DFT results

PbLa3O6 [R-3] was studied in HSE06, where its net magnetic moment equals 0.00 μB per formula unit.

Within r²SCAN, FeGaSn [I4mm] is found to have a net magnetic moment of 0.00 μB per formula unit.

Within r2SCAN+U, CrMoO4 [P-421m] is found to have a net magnetic moment of 4.00 μB per formula unit.

Within PBE, CsCl-type CoSi [Pm-3m] (remark: doubtful) is found to have a net magnetic moment of 0.61 μB per formula unit.

Within r2SCAN+rVV10, Pb3Hf2S7 [Pnma] is found to have a net magnetic moment of 0.00 μB per formula unit.

BaSr2Cr2O7 [I4/mmm] was studied in PBE+U (remark: another spin order may be lower), where its net magnetic moment equals 4.00 μB per formula unit.

FeW3(PO4)6 [P1] was studied in r2SCAN+U, where its net magnetic moment equals 2.00 μB per formula unit.

SrCu3O4 [Pmmm] was studied in r2SCAN+U, where its net magnetic moment equals 0.00 μB per formula unit.

Li2LaGaSe4 [I-42m] was studied in HSE06, where its net magnetic moment equals 0.00 μB per formula unit.

Cu2O(SO4) [C2/m] was studied in r2SCAN+U, where its net magnetic moment equals 0.00 μB per formula unit.

Within PBEsol, KLiMnCl6 [P312] (remark: another spin order may be lower) is found to have a net magnetic moment of 3.00 μB per formula unit.

Within HSE06, Zn4GeO6 [R3] is found to have a net magnetic moment of 0.00 μB per formula unit.

Within r2SCAN+rVV10, La2Se3 [Pnma] is found to have a net magnetic moment of 0.00 μB per formula unit.

Within r²SCAN, Co6Ag3C [Fmmm] (remark: the magnetic order is undecided) is found to have a net magnetic moment of 10.89 μB per formula unit.

Within r2SCAN+rVV10, LiLuMg18Se16S4 [P3m1] is found to have a net magnetic moment of 0.00 μB per formula unit.

Within PBE, Ti15Ga2Sn3 [Cm] is found to have a net magnetic moment of 0.00 μB per formula unit.

GdB6 [Pm-3m] was studied in rVV10 (remark: in its own antiferromagnetic order), where its net magnetic moment equals 0.00 μB per formula unit.

Co2PdCuO [P4/mmm] was studied in LDA (VWN) (remark: another spin order may be lower), where its net magnetic moment equals 2.71 μB per formula unit.

TmMn2Ge2 [I4/mmm] was studied in PBEsol+SOC (remark: other calculations of this phase find no net moment), where its net magnetic moment equals 5.18 μB per formula unit.

Within PBE, NaAcCl4 [I41/a] is found to have a net magnetic moment of 0.00 μB per formula unit.

Rb3LuGe3O9 [Cmcm] was studied in r²SCAN, where its net magnetic moment equals 0.00 μB per formula unit.

Within r2SCAN+rVV10, RhVS4 [P41] is found to have a net magnetic moment of 0.00 μB per formula unit.

Within r²SCAN, TaVN2 [P-6] (remark: the magnetic order is undecided) is found to have a net magnetic moment of 0.00 μB per formula unit.

La4CoFeTi2Ge2N6 [P-4m2] was studied in r²SCAN (remark: the magnetic order is undecided), where its net magnetic moment equals 0.89 μB per formula unit.